compound; space group; case; theory; remark; cleaving energy [J/m^2]
C; Fmmm; sheet, 1 layer; non-SCC DFTB+LJ (tight binding); doubtful: it includes the strain energy of another functional's geometry; 0.5